First-principles data

We ran DFT (r2SCAN) on LiH₃As₂O₇ (C2/m) and found that its isochoric heat capacity (50 K) is 25 J/(mol K), its isochoric heat capacity (100 K) is 66 J/(mol K), its isochoric heat capacity (200 K) is 142 J/(mol K), its isochoric heat capacity (298 K) is 191 J/(mol K), its isochoric heat capacity (600 K) is 259 J/(mol K) and its isochoric heat capacity (1000 K) is 287 J/(mol K). When ZnPdF₆ (R-3) is calculated with r2SCAN, harmonic, the vibrational entropy at 298 K by r2SCAN is 183.2 J/(mol K), the highest phonon at Γ without the LO shift by r2SCAN is 582 cm⁻¹, the most imaginary phonon (negative, or 0 if there is none) by r2SCAN is 0 cm⁻¹, the lowest optical phonon at Γ (negative if imaginary) by r2SCAN is 144 cm⁻¹, the mean phonon frequency by r2SCAN is 301 cm⁻¹ and the zero-point energy by r2SCAN is 56.0 meV per atom. We ran DFT (r2SCAN) on CaHgO₂ (R-3m) and found that its isochoric heat capacity (50 K) is 22.8 J/(mol K), its isochoric heat capacity (100 K) is 44.4 J/(mol K), its isochoric heat capacity (200 K) is 70.8 J/(mol K), its isochoric heat capacity (298 K) is 83.2 J/(mol K), its isochoric heat capacity (600 K) is 94.8 J/(mol K) and its isochoric heat capacity (1000 K) is 98.0 J/(mol K). When PdPt2Si4 (R-3m) (-1.6% biaxial strain in the (0001) plane) is calculated with PBEsol+DMFT, the electronic heat capacity coefficient γ is 5.607 mJ/(mol K²). When Ta₂Nb₂Ir (Fmmm) is calculated with PBEsol+DMFT, the electronic heat capacity coefficient γ is 7.780 mJ/(mol K²). When LiCaSnN (I4mm) is calculated with DFT (r2SCAN), the energy above hull is 0.0 meV/atom, the cohesive energy is 3.60 eV/atom, the states at Fermi level is 0.22 per eV per atom, the unenhanced Sommerfeld coefficient is 2.08 mJ/(mol K²), the density is 4.28 g/cm³ and the formation energy with spin-orbit coupling is -0.674 eV/atom. When Ba₆Ag₂Zn (Fmmm) is calculated with r2SCAN+rVV10, the energy above hull is 3 meV/atom, the cohesive energy is 2.53 eV/atom, the states at Fermi level is 0.97 per eV per atom, the unenhanced Sommerfeld coefficient is 20.61 mJ/(mol K²) and the density is 4.81 g/cm³. We ran DFT (r2SCAN) on HfNiCuAl (F-43m) and found that its energy above hull is 12 meV/atom, its cohesive energy is 5.14 eV/atom, its states at Fermi level is 0.38 per eV per atom, its unenhanced Sommerfeld coefficient is 3.64 mJ/(mol K²), its density is 9.60 g/cm³ and its formation energy with spin-orbit coupling is -0.512 eV/atom. When NbZrCN (R3m) is calculated with PBEsol+DMFT, the electronic heat capacity coefficient γ is 3.492 mJ/(mol K²). When HfFeGa5 (P4/mmm) (-3.6% uniaxial strain along [100]) is calculated with PBEsol+DMFT, the electronic heat capacity coefficient γ is 6.405 mJ/(mol K²). When co-substituted Ag₃Sn (Zn on 4/18 Ag sites, Pb on 1/6 Sn sites) is calculated with DFT (r2SCAN) (remark: it fails the test of stability), the volume change on forming from the elements is -3.46 %, the heat of formation is 0.0366 eV/atom and the energy above competing phases is 0.055 eV/atom. We ran DFT (r2SCAN) on Mg₃Au₄Ga₇ (C2/m) and found that its energy above hull is 87 meV/atom, its cohesive energy is 3.01 eV/atom, its states at Fermi level is 0.29 per eV per atom, its unenhanced Sommerfeld coefficient is 9.4 mJ/(mol K²), its density is 8.81 g/cm³ and its formation energy with spin-orbit coupling is -0.265 eV/atom. We ran DFT (r2SCAN) on CaMg₈Al₄ (I4/mmm) and found that its energy above hull is 22 meV/atom, its cohesive energy is 2.39 eV/atom, its states at Fermi level is 0.40 per eV per atom, its unenhanced Sommerfeld coefficient is 12.2 mJ/(mol K²) and its density is 2.03 g/cm³. We ran DFT (r2SCAN) on Hf₄C₂AsS (P-6m2) and found that its energy above hull is 16 meV/atom, its cohesive energy is 7.11 eV/atom, its states at Fermi level is 0.31 per eV per atom, its unenhanced Sommerfeld coefficient is 5.84 mJ/(mol K²), its density is 11.44 g/cm³ and its formation energy with spin-orbit coupling is -1.292 eV/atom. When Ba6Pt2Ag (R3) is calculated with DFT (r2SCAN), the energy above hull is 44 meV/atom, the cohesive energy is 3.45 eV/atom, the states at Fermi level is 0.84 per eV per atom, the unenhanced Sommerfeld coefficient is 17.82 mJ/(mol K²), the density is 5.21 g/cm³ and the formation energy with spin-orbit coupling is -0.482 eV/atom. When KMn8O16 (P-1) is calculated with r2SCAN+U, the energy above hull is 0.0 meV/atom, the states at Fermi level is 0.19 per eV per atom, the unenhanced Sommerfeld coefficient is 11.5 mJ/(mol K²) and the density is 4.42 g/cm³. As measured, KMn8O16 (cryptomelane, C2/m) has a density of 4.3 g/cm³.